Formula & Space group & Functional & Remark & Result \\
\hline
AgNdNi$_{4}$ & No. 216 & PBEsol+SOC & another spin order may be lower & net moment 1.58 μB/formula unit \\
Hf2GaN & P63/mmc & r²SCAN & - & net moment 0.00 μB/formula unit \\
LaVS$_4$ & P2$_1$/c & r2SCAN+rVV10 & - & total magnetic moment per formula unit 0.00 μB \\
In$_3$GaSb$_4$ & I$\bar{4}$2m & r2SCAN+rVV10 & - & magnetic moment 0.00 μB/formula unit \\
CuAlSe2 & Pmc21 & HSE06+D3 & - & total magnetic moment 0.00 μB/formula unit \\
B2 FeRh & - & GGA-PBEsol & doubtful: a reported test of magnetic order or of stability may not show what is said of it & M$_{tot}$ 4.21 μB per formula unit \\
Mo$_4$Fe & I4/m & TM & another spin order may be lower & total spin moment 2.38 μB/formula unit \\
Co$_3$F$_8$ & C2/m & r2SCAN+U & - & M$_{tot}$ 5.00 μB per formula unit \\
Pd$_3$Cu$_{21}$Ag$_2$Au$_{10}$ & C2/m & r²SCAN & - & net magnetic moment 0.00 μB per formula unit \\
TlCrP$_2$S$_7$ & C2 & r²SCAN & - & net moment per formula unit 0.00 μB \\
Pd$_2$Te$_3$S & P6$_3$/mmc & r2SCAN+rVV10 & - & magnetic moment 0.00 μB per formula unit \\
Mg$_3$ScN$_3$ & Pmma & r²SCAN & - & net moment per formula unit 0.00 μB \\
Cr$_2$FeP$_3$ & Pnma & GGA-PBEsol & the magnetic order is undecided & net magnetic moment per f.u. 0.00 μ_B \\
cubic Ho$_2$Ge$_2$O$_7$ & - & r²SCAN & 4f moments left out & total spin moment 0.00 μB per formula unit \\
Zr2Ir & I4/mcm & r²SCAN & - & magnetic moment 0.00 μB per formula unit \\
BaThSc2Ge2N & P4/nmm & r²SCAN & - & total magnetic moment per formula unit 0.00 μB \\
FeAu & R$\bar{3}$m & rSCAN & another spin order may be lower & net moment 3.06 μB/formula unit \\
CsCeCdSe$_3$ & Cmcm & r2SCAN+rVV10 & in its own antiferromagnetic order & net magnetic moment per f.u. 0.00 μ_B \\
Hf$_3$Mn$_8$Ga & P3m1 & r²SCAN & - & total magnetic moment per formula unit 0.00 μB \\
CrSbS$_3$ & P3m1 & rev-vdW-DF2 & another spin order may be lower & M$_{tot}$ 3.00 μB per formula unit \\
Ti$_2$Co$_3$Al & Cmmm & r²SCAN & - & net magnetic moment per f.u. 2.00 μ_B \\
Bi$_8$Te$_3$ & R$\bar{3}$m & rev-vdW-DF2 & - & magnetic moment per formula unit 0.00 μB \\
C$_{14}$H$_8$N$_2$O$_6$U & P$\bar{1}$ & r2SCAN+rVV10 & - & total magnetic moment per formula unit 0.00 μB \\
Ni$_2$Co$_{21}$B$_6$ & Fm$\bar{3}$m & GGA-PBE & another spin order may be lower & net moment per formula unit 26.42 μB \\